Calculations on W4Mo4Re3Si22 in C2/m with DFT-r2SCAN yield a unit cell volume of 876.5 Å³, a number of formula units Z of 2 and a volume per atom of 13.28 Å³.

With MS1, we obtain for Ba5As2OSe in P4/mmm, tetragonal a cell volume of 314.9 Å³ and a number of atoms in the cell of 9.

With DFT-r2SCAN, we obtain for Nb5Cu in P2/m, monoclinic a volume of the conventional unit cell of 102.1 Å³ and a number of formula units Z of 1.

Calculations on Na3HoI6 in C2, monoclinic with r2SCAN+rVV10 yield a volume of the conventional unit cell of 744.0 Å³, a number of atoms in the cell of 20 and a volume per atom of 37.20 Å³.

Calculations on AuNiSb2 in P-3m1 with vdW-DF-C09 yield a unit-cell volume (4 atoms) of 81.97 Å³ and a volume per atom of 20.49 Å³.

With SCAN0, we obtain for BeHg2Se2Te in P3m1, trigonal a volume of the conventional unit cell (6 atoms) of 157.1 Å³.

With r2SCAN+rVV10, we obtain for BaSbH in Imm2, orthorhombic a volume of the unit cell (Z = 4) of 354.6 Å³ and a volume per atom of 29.55 Å³.

Calculations on BaGa6 in P4/mmm, tetragonal with DFT-r2SCAN yield a unit cell volume (Z = 1) of 155.6 Å³ and a volume per atom of 22.23 Å³.

Calculations on TaAlB in Cmcm, orthorhombic with PET-OMAD-S (machine-learned potential) yield a unit-cell volume of 147.6 Å³ and a number of atoms in the cell of 12.

Calculations on HfHTeBr in R3m with r2SCAN+rVV10 yield a unit cell volume (hexagonal axes, 12 atoms) of 249.6 Å³ and a volume per atom of 20.80 Å³.

Calculations on RbMgAs in P4/nmm, tetragonal with rSCAN yield a conventional cell volume (6 atoms) of 172.2 Å³.

Calculations on Na2Li3Hg2Bi5 in I4mm with r2SCAN+rVV10 yield a unit cell volume (Z = 2) of 606.2 Å³.

With DFT-r2SCAN, we obtain for pyrite-type PdN2 a cell volume of 127.3 Å³ and a number of atoms in the cell of 12.

Calculations on D022 VAl3 in I4/mmm, tetragonal with MACE-MPA-0 (machine-learned potential) yield a volume of the unit cell of 113.8 Å³ and a number of formula units Z of 2.

Calculations on FeHfO3 in R-3, rhombohedral with DFT-PBE yield a cell volume V (hexagonal axes, Z = 6) of 356.5 Å³ and a volume per atom of 11.88 Å³.

With DFT-r2SCAN, we obtain for Sr2Mg2Ag2Si3Ge in C2, monoclinic a cell volume of 426.1 Å³, a number of atoms in the cell of 20 and a volume per atom of 21.31 Å³.

Calculations on TiVSi4 in F222, orthorhombic with PET-OMAD-S (machine-learned potential) yield a cell volume V of 315.1 Å³, a number of formula units Z of 4 and a volume per atom of 13.13 Å³.

With SevenNet-0 (machine-learned potential), we obtain for CdZnO2 in R-3m a unit cell volume (hexagonal axes, 12 atoms) of 142.8 Å³ and a volume per atom of 11.90 Å³.

With DFT-r2SCAN, we obtain for Mg2Cd2ZnS5 in I-4m2 a cell volume V of 461.4 Å³ and a number of formula units Z of 2.

Calculations on LaAu5 in F-43m, cubic with r2SCAN+rVV10 yield a unit cell volume (Z = 4) of 480.7 Å³ and a volume per atom of 20.03 Å³.

Calculations on HfFe3As4 in P-3m1, trigonal with r2SCAN+rVV10 yield a volume of the conventional unit cell (Z = 1) of 129.7 Å³ and a volume per atom of 16.21 Å³.

Calculations on Ba2IrCuGa4 in Amm2, orthorhombic with DFT-PBEsol yield a unit-cell volume of 360.5 Å³ and a number of atoms in the cell of 16.

Calculations on Sn8Se3S5 in Cm, monoclinic with rev-vdW-DF2 yield a volume of the conventional unit cell of 822.6 Å³ and a number of atoms in the cell of 32.

With DFT-r2SCAN, we obtain for MoPd3Si5 in P3m1, trigonal a unit cell volume (Z = 1) of 145.4 Å³ and a volume per atom of 16.15 Å³.

With DFT-r2SCAN, we obtain for Zr3TiO in Pm-3m, cubic a volume of the unit cell of 89.71 Å³, a number of atoms in the cell of 5 and a volume per atom of 17.94 Å³.

With DFT-r2SCAN, we obtain for Pd7Hg in Fm-3m, cubic a cell volume of 499.7 Å³ and a number of atoms in the cell of 32.

With DFT-r2SCAN, we obtain for Zr5O2 in C2/c a unit cell volume (Z = 4) of 478.8 Å³ and a volume per atom of 17.10 Å³.

With HSE06+D3, we obtain for ZrGe2N4 in R-3m a unit-cell volume (hexagonal axes, Z = 3) of 243.0 Å³ and a volume per atom of 11.57 Å³.

With DFT (LDA), we obtain for In2Al2N3As in Pmm2 a unit cell volume of 120.5 Å³, a number of atoms in the cell of 8 and a volume per atom of 15.06 Å³.

With r2SCAN+rVV10, we obtain for AgZn2InTe4 in I-4, tetragonal a conventional cell volume of 490.4 Å³ and a number of formula units Z of 2.

Calculations on ScAu4 in I4/m, tetragonal with HISS+SOC yield a cell volume V of 174.9 Å³, a number of atoms in the cell of 10 and a volume per atom of 17.49 Å³.

With r2SCAN+rVV10, we obtain for SeOF2 in Pca21, orthorhombic a unit-cell volume (16 atoms) of 250.1 Å³.